At the r2SCAN level, BaLuCuS3 (Cmcm) shows a mean Bader charge (Ba) of 1.49 e, a mean Bader charge (Lu) of 1.97 e, a mean Bader charge (Cu) of 0.41 e and a mean Bader charge (S) of -1.29 e.
At the r2SCAN level, NbCaO₃ (#2) shows a mean Bader charge (Ca) of 1.58 e, a mean Bader charge (Nb) of 2.39 e and a mean Bader charge (O) of -1.32 e.
According to r2SCAN+rVV10, Cu₂TeCl₆ (#148) has a mean Bader charge (Cu) of 0.70 e, a mean Bader charge (Te) of 1.71 e and a mean Bader charge (Cl) of -0.52 e.
At the r2SCAN+rVV10 level, C10H22N4S2 (P21/c) shows a mean Bader charge (C) of 0.27 e, a mean Bader charge (H) of 0.09 e, a mean Bader charge (N) of -1.22 e and a mean Bader charge (S) of 0.10 e.